Computed values

L12 Ni3Ti (Pm-3m, no. 221) by MS-PBEl -> conventional cell volume 45.61 Å³, number of formula units Z 1, volume per atom 11.40 Å³